compound; space group; method; remark; result
NiCo2Sc3; No. 123; r²SCAN; -; magnetic moment per formula unit 0.85 μB
K3ErI6; Fm-3m; HSE06; another spin order may be lower; net magnetic moment 3.0 μB/formula unit
VLi7N4; No. 215; r²SCAN; -; magnetic moment per formula unit 0.00 μB
IrHfCaSrO6; No. 82; PBE; another spin order may be lower; total spin moment 0.94 μB per formula unit